Computed values

| Crystal | Space group | Theory | N(E_F) [per eV per atom] |
|---|---|---|---|
| intermetallic ZrW4Mo5 | P4/mmm | r2SCAN | 0.45 |